According to r2SCAN, a dilute Pd solute in Ti8C2N3 (space group C2/m) has a dilute heat of solution of Pd of 1.23 eV, an E<sub>sol</sub>(Pd) at the solubility limit of 2.13 eV and a volume change per Pd solute atom of 0.7 Å3.